Computed values

monoclinic Sr$_2$Bi$_2$O$_2$Se$_3$ (space group C2/m), V$_{\mathrm{Sr}}$ center
functional: HSE06
remark: further charges may be stable
trap level E$_t$ − E$_v$ (+2/0): 0.06 eV
trap depth E$_c$ − E$_t$ (+2/0): 1.63 eV
trap level E$_t$ − E$_v$ (0/-2): 0.22 eV
trap depth E$_c$ − E$_t$ (0/-2): 1.47 eV

orthorhombic Tb(SeO$_3$)Br (space group Pnma)
functional: r2SCAN+rVV10
B$_0$: 49 GPa

orthorhombic W$_2$AuPd$_3$ (space group Pmm2)
functional: CHGNet 0.3.0 (machine-learned potential)
remark: without LO-TO splitting
ω$_{max}$(Γ): 160 cm^-1

Pd3Ga2Al8 (space group Cmmm)
functional: r2SCAN
wavelength of the reflectance dip: 720 nm
dip reflectance: 55 %

orthorhombic LiHgSI (space group Pmma)
functional: r2SCAN+rVV10
distance to the convex hull: 0.0 meV/atom
cohesive energy of the solid: 2.53 eV/atom
D$_{calc}$: 5.39 g/cm3
ΔE$_f$ with SOC: -0.808 eV/atom

rhombohedral ScZr$_2$Ir$_4$Zn (space group R-3m)
functional: r2SCAN
Sc 3d projected DOS at the Fermi level (states/eV per Sc atom): 0.15
Zr 4d projected DOS at the Fermi level (states/eV per Zr atom): 0.28
Ir 5d projected DOS at the Fermi level (states/eV per Ir atom): 0.53
Zn 3d projected DOS at the Fermi level (states/eV per Zn atom): 0.003

Ba3Sr3Pb2SbGe3 (space group C2), -1% biaxial strain in the (010) plane
functional: PBEsol
theoretical bandgap: 0.00 eV

monoclinic SrLaFe$_3$O$_7$ (space group P2$_1$)
functional: HSE06
volume per atom: 14.7 A^3/atom

orthorhombic Pr$_3$Ni$_2$Sn$_7$ (space group Cmmm)
functional: r2SCAN
D$_{calc}$: 7.81 g/cm3
decomposition energy (negative if stable): 17 meV/atom
total density of states (TDOS) at E$_F$: 0.30 per eV per atom

cubic InGa$_7$As$_8$ (space group F-43m)
functional: r2SCAN
modulus of elasticity in shear: 44.0 GPa
Young modulus: 109 GPa
Poisson coefficient: 0.24
D$_{calc}$: 5.32 g/cm3
incompressibility K: 69.8 GPa
A$_U$: 0.43

tetragonal Y$_2$FeIrSi$_2$ (space group P-4m2)
functional: r2SCAN
Y 4d projected DOS at the Fermi level (states/eV per Y atom): 0.56
Fe 3d projected DOS at the Fermi level (states/eV per Fe atom): 0.66
Ir 5d projected DOS at the Fermi level (states/eV per Ir atom): 0.18
Si 3p projected DOS at the Fermi level (states/eV per Si atom): 0.18

monoclinic ScAlCl$_6$ (space group C2)
functional: r2SCAN+rVV10
average Sc Bader charge: 2.01 e
average Al Bader charge: 2.47 e
average Cl Bader charge: -0.75 e

tetragonal AgAlSnSe$_4$ (space group I-4)
functional: r2SCAN + SOC
Seebeck coefficient S$_a$ of the undoped material at 900 K: -689 uV/K
intrinsic Seebeck coefficient along the c axis at 900 K: -617 uV/K

cubic Dy$_4$Sb$_3$ (space group I-43d)
functional: r2SCAN+rVV10
plasma energy ħω_p: 2.40 eV
Fermi velocity v$_F$ (rms): 2.53 ×10⁵ m/s
ρλ: 22.9 ×10⁻¹⁶ Ω m²

triclinic MgSnF$_4$ (space group P-1)
functional: r2SCAN
elastic stiffness C45: -0.8 GPa
elastic stiffness C46: -1.6 GPa
elastic stiffness C56: -7.8 GPa

orthorhombic Pd$_5$Ga$_2$Ge (space group Pbam)
functional: r2SCAN
electric field gradient V$_{zz}$ at Ga: 5.89 ×10²¹ V/m²
quadrupole asymmetry parameter for gallium: 0.12
Ga quadrupolar coupling constant C$_Q$ (absolute value): 24.4 MHz
highest zero-field quadrupole resonance frequency of the Ga nuclei: 12.2 MHz
electric field gradient V$_{zz}$ at Ge: 7.98 ×10²¹ V/m²
quadrupole asymmetry parameter for germanium: 0.30

LaY3Al8 (space group P3m1)
functional: r2SCAN
reflectivity at 450 nm: 59 %
reflectivity at 550 nm: 59 %
reflectivity at 633 nm: 58 %
reflectivity at 650 nm: 57 %

monoclinic Fe$_4$Pt$_4$AlGa (space group P2/m)
functional: PBEsol+SOC
total magnetic moment per atom: 1.10 Bohr magnetons per atom

rhombohedral ZnSc$_2$GeO$_6$ (space group R3)
functional: r2SCAN
splitting of the top two valence bands: 0.00 eV

Mn3O4 (space group Pbcm), at 300 K
functional: r2SCAN+U
lattice thermal conductivity κ$_L$: 4.3 W/m-K
κ$_L$ (isotopically pure): 4.3 W/m-K
lattice contribution to the thermal conductivity with 100 nm grains: 3.4 W/m-K
phononic thermal diffusivity: 1.3 mm²/s
volumetric heat capacity at constant volume: 3.21 MJ/(m³ K)
heat-capacity-weighted anharmonic phonon linewidth as a percentage of frequency: 2.6
experiment: Mn3O4 (I41/amd): thermal conductivity = 7.23 W/(m K) (ceramic, 310.9 K, bulk density 4.21 g/cm3)

tetragonal Sr$_2$TaVO$_6$ (space group I4/m)
functional: r2SCAN+U
elastic stiffness C16: -2.4 GPa

Cs2TcF6 (space group P-3m1)
functional: r2SCAN
electric field gradient V$_{zz}$ at Cs: 1.09 ×10²¹ V/m²
quadrupole asymmetry parameter for cesium: 0.00
Cs quadrupolar coupling constant C$_Q$ (absolute value): 0.090 MHz
highest zero-field quadrupole resonance frequency of the Cs nuclei: 0.019 MHz
electric field gradient V$_{zz}$ at Tc: 1.65 ×10²¹ V/m²
quadrupole asymmetry parameter for technetium: 0.00

orthorhombic Sc$_3$Cu$_4$Ge$_4$ (space group Immm)
functional: r2SCAN
average Bader volume per Sc atom: 11.3 Å3
average Bader volume per Cu atom: 14.0 Å3
average Bader volume per Ge atom: 20.8 Å3

orthorhombic PtOF$_2$ (space group P2$_1$2$_1$2)
functional: r2SCAN+rVV10
D$_{calc}$: 8.96 g/cm3
decomposition energy (negative if stable): 58 meV/atom
cohesive energy of the solid: 3.79 eV/atom